formula	space group	case	method	lowest optical phonon at the zone centre (negative if imaginary) [cm⁻¹]
ScSbSe	P4/nmm	+4.5% uniaxial strain along [001]	HSE06	47.75